| formula | symmetry | method | result |
|---|---|---|---|
| Rh2IrIn3 | No. 65 | r2SCAN meta-GGA | ε″ (interband, 0.5 eV) 31; ε″ (interband, 0.75 eV) 26; ε″ (interband, 1 eV) 22; ε″ (interband, 1.25 eV) 19; ε″ (interband, 1.5 eV) 17; ε″ (interband, 2 eV) 16 |
| Cr2AlSi3 | No. 99 | r2SCAN meta-GGA | ε″ (interband, 0.5 eV) 19; ε″ (interband, 0.75 eV) 13; ε″ (interband, 1 eV) 8.9; ε″ (interband, 1.25 eV) 8.8; ε″ (interband, 1.5 eV) 8.5; ε″ (interband, 2 eV) 11 |
| Cr3Se4 | P-3m1 | r2SCAN+rVV10 | ε″ (interband, 3 eV) 7.9; ε″ (interband, 5 eV) 7.8 |
| FeNi2ZnN | No. 123 | r2SCAN meta-GGA | ε″ (interband, 0.5 eV) 28; ε″ (interband, 0.75 eV) 22; ε″ (interband, 1 eV) 21; ε″ (interband, 1.25 eV) 24; ε″ (interband, 1.5 eV) 22; ε″ (interband, 2 eV) 13 |
| VMn5Si2 | No. 166 | r2SCAN meta-GGA | ε″ (interband, 0.5 eV) 39; ε″ (interband, 0.75 eV) 23; ε″ (interband, 1 eV) 18; ε″ (interband, 1.25 eV) 19; ε″ (interband, 1.5 eV) 22; ε″ (interband, 2 eV) 23 |
| Sc2RhPtIn4 | No. 38 | r2SCAN meta-GGA | ε″ (interband, 3 eV) 14; ε″ (interband, 5 eV) 7.9 |
| AlGe | No. 2 | r2SCAN meta-GGA | ε″ (interband, 3 eV) 27; ε″ (interband, 5 eV) 8.7 |
| Ba3Pd2Bi4 | No. 12 | r2SCAN+rVV10 | ε″ (interband, 3 eV) 10; ε″ (interband, 5 eV) 7.3 |
| Hf2ZrInB | No. 123 | r2SCAN meta-GGA | ε″ (interband, 0.5 eV) 0.65; ε″ (interband, 0.75 eV) 0.83; ε″ (interband, 1 eV) 3.0; ε″ (interband, 1.25 eV) 8.3; ε″ (interband, 1.5 eV) 12; ε″ (interband, 2 eV) 18 |
| RbYAuTe3 | Cmcm | r2SCAN+rVV10 | ε″ (interband, 3 eV) 5.1; ε″ (interband, 5 eV) 5.8 |
| RhPdGa2 | No. 123 | r2SCAN meta-GGA | ε″ (interband, 3 eV) 13; ε″ (interband, 5 eV) 7.0 |
| La5Al4Br4 | No. 140 | r2SCAN+rVV10 | ε″ (interband, 0.5 eV) 49; ε″ (interband, 0.75 eV) 19; ε″ (interband, 1 eV) 15; ε″ (interband, 1.25 eV) 16; ε″ (interband, 1.5 eV) 15; ε″ (interband, 2 eV) 14 |
| Y2Al2Ge2C | No. 139 | r2SCAN meta-GGA | ε″ (interband, 3 eV) 12; ε″ (interband, 5 eV) 11 |
| ZrNi5Al2 | No. 139 | r2SCAN meta-GGA | ε″ (interband, 3 eV) 16; ε″ (interband, 5 eV) 10 |
| antimony tritelluride | No. 43 | r2SCAN+rVV10 | ε″ (interband, 3 eV) 16; ε″ (interband, 5 eV) 3.9 |
| Sc3ZrSn2 | No. 65 | r2SCAN meta-GGA | ε″ (interband, 0.5 eV) 39; ε″ (interband, 0.75 eV) 32; ε″ (interband, 1 eV) 32; ε″ (interband, 1.25 eV) 25; ε″ (interband, 1.5 eV) 22; ε″ (interband, 2 eV) 18 |
| Sc2ZrNi2 | No. 127 | r2SCAN meta-GGA | ε″ (interband, 0.5 eV) 58; ε″ (interband, 0.75 eV) 40; ε″ (interband, 1 eV) 33; ε″ (interband, 1.25 eV) 28; ε″ (interband, 1.5 eV) 27; ε″ (interband, 2 eV) 20 |
| MgZr | No. 164 | r2SCAN meta-GGA | ε″ (interband, 3 eV) 13; ε″ (interband, 5 eV) 3.9 |
| Hf6VAs2 | No. 189 | r2SCAN meta-GGA | ε″ (interband, 3 eV) 13; ε″ (interband, 5 eV) 10 |
| SrRhCu2 | No. 166 | r2SCAN meta-GGA | ε″ (interband, 0.5 eV) 9.9; ε″ (interband, 0.75 eV) 21; ε″ (interband, 1 eV) 20; ε″ (interband, 1.25 eV) 18; ε″ (interband, 1.5 eV) 19; ε″ (interband, 2 eV) 18 |
| YPd3Cu2 | No. 191 | r2SCAN meta-GGA | ε″ (interband, 3 eV) 9.6; ε″ (interband, 5 eV) 5.0 |
| SrRhGa2 | Cmcm | r2SCAN meta-GGA | ε″ (interband, 3 eV) 6.9; ε″ (interband, 5 eV) 4.9 |
| TiTeSe | No. 156 | r2SCAN+rVV10 | ε″ (interband, 3 eV) 8.7; ε″ (interband, 5 eV) 4.8 |
| La2Rh3Ir2B4 | No. 69 | r2SCAN meta-GGA | ε″ (interband, 0.5 eV) 25; ε″ (interband, 0.75 eV) 25; ε″ (interband, 1 eV) 29; ε″ (interband, 1.25 eV) 25; ε″ (interband, 1.5 eV) 27; ε″ (interband, 2 eV) 18 |